Simulation summary

| Formula | Symmetry | Case | Functional | Remark | Result |
|---|---|---|---|---|---|
| Sr$_2$SiS$_4$ | P2$_1$/m, #11 | V$_{\mathrm{Si}}$ center | r2SCAN with HSE06 band edges | further charges may be stable; By its imaginary polar vibration the perfect crystal would distort at 0 K, and these numbers are for the undistorted form | PL band width W(300 K) for hole capture by the -4 state 0.51 eV |
| α-CaH$_2$ | - | Fe$_{\mathrm{Ca}}$ center | r2SCAN with HSE06 band edges | further charges may be stable | luminescence band width at 300 K for capture of an electron by the defect with charge +1 0.68 eV |
| NbS$_3$ | P2$_1$/c, #14 | F$_{\mathrm{S}}$ center, 4e (0.13, 0.07, 0.92) | r2SCAN+rVV10 with HSE06 band edges | further charges may be stable | PL band width W(300 K) for hole capture by the -1 state 0.28 eV |
| B-Ta$_2$O$_5$ | - | Mn$_{\mathrm{Ta}}$ center | DFT-HSE06 | - | luminescence band width at 300 K for capture of an electron by the defect with charge -1 0.81 eV |
| ordered Mg$_{0.75}$Hg$_{0.25}$Se | Pmn2$_1$, #31 | Li$_{\mathrm{Mg}}$ center, Wyckoff site 4b, x = 0.25, y = 0.33, z = 0.5 | r2SCAN+rVV10 with HSE06 band edges | further charges may be stable | luminescence band width at 300 K for capture of an electron by the defect with charge 0 0.43 eV |
| Mg$_2$K$_2$AsP | P4mm, #99 | C$_{\mathrm{As}}$ center | r2SCAN+rVV10 with HSE06 band edges | - | PL band width W(300 K) for hole capture by the -1 state 0.33 eV |
| CuY$_3$SiS$_7$ | P6$_3$, #173 | Zr$_{\mathrm{Y}}$ center | r2SCAN with HSE06 band edges | further charges may be stable | PL band width W(300 K) for hole capture by the 0 state 0.32 eV |
| Ba2TeSe2 | I4/mmm | N on Se's site | r2SCAN+rVV10 with HSE06 band edges | - | luminescence band width at 300 K for capture of an electron by the defect with charge 0 0.38 eV |
| clinoenstatite (MgSiO$_3$) | P2$_1$/c, #14 | Mg$_{\mathrm{Si}}$ center, 4e (0.05, 0.16, 0.82) | DFT-HSE06 | - | luminescence band width at 300 K for capture of an electron by the defect with charge -1 0.77 eV |
| BeHgS$_2$ | I$\bar{4}$2d, #122 | S$_{\mathrm{Hg}}$ center | r2SCAN with HSE06 band edges | - | PL band width W(300 K) for hole capture by the -1 state 0.53 eV |
| TiZrPb$_2$O$_6$ | P4mm, #99 | Al$_{\mathrm{Ti}}$ center | r2SCAN with HSE06 band edges | further charges may be stable | luminescence band width at 300 K for capture of an electron by the defect with charge 0 0.62 eV |
| alpha-SnSe | Pnma | Sn on Se's site | DFT-HSE06 | - | PL band width W(300 K) for hole capture by the -1 state 0.21 eV |
| Al$_2$Ca$_3$N$_4$ | C2/c, #15 | V$_{\mathrm{N}}$ center, 8f (0.16, 0.07, 0.58) | r2SCAN with HSE06 band edges | further charges may be stable | luminescence band width at 300 K for capture of an electron by the defect with charge +2 0.55 eV |
| Au$_2$ZnF$_8$ | P2$_1$/c, #14 | Al$_{\mathrm{Zn}}$ center | r2SCAN with HSE06 band edges | further charges may be stable | PL band width W(300 K) for hole capture by the 0 state 0.37 eV |
| ordered Mg$_{0.5}$Zn$_{0.5}$Se | Pmn2$_1$, #31 | V$_{\mathrm{Mg}}$ center | r2SCAN+rVV10 with HSE06 band edges | - | luminescence band width at 300 K for capture of an electron by the defect with charge -1 0.37 eV |
| SrGeTeO$_6$ | P312, #149 | N$_{\mathrm{O}}$ center | r2SCAN with HSE06 band edges | - | PL band width W(300 K) for hole capture by the -1 state 0.70 eV |